DFT results

Compound & Symmetry & Case & Functional & Result \\
\hline
As1 Cr1 Se1 & Pca2$_{1}$ & neutral Se monovacancy (V$_{\mathrm{Se}}$), 24-atom supercell & hybrid DFT (HSE06) & theoretical maximum gap around the Fermi energy 0.407 eV; theoretical gap between the highest occupied and lowest unoccupied levels 0.407 eV; net μ$_{spin}$ per cell 24 μ_B; largest atomic spin magnetic moment 3.420 μ_B \\
F7 In3 Si1 & Cm & p-type carriers & r2SCAN + SOC & absolute Seebeck coefficient S(T = 300 K) at doping level N = 1e+18 cm⁻³ 644 μV/K; absolute Seebeck coefficient S(T = 300 K) at doping level N = 1e+19 cm⁻³ 446 μV/K; absolute Seebeck coefficient S(T = 300 K) at doping level N = 1e+20 cm⁻³ 248 μV/K; absolute Seebeck coefficient S(T = 300 K) at doping level N = 1e+21 cm⁻³ 66 μV/K \\
P-62m CaP(10-10)/I4$_{1}$/amd HfSiO$_{4}$(101) heterointerface & - & - & r2SCAN+rVV10 with HSE06 band edges & valence-band offset (CaP minus HfSiO$_{4}$) 4.43 eV; conduction-band offset (CaP minus HfSiO$_{4}$) -1.84 eV \\
Mg3 N14 Na3 Nb1 Zr7 & R3 & - & DFT (PBEsol) & heat of formation -1.35 eV atom⁻¹ \\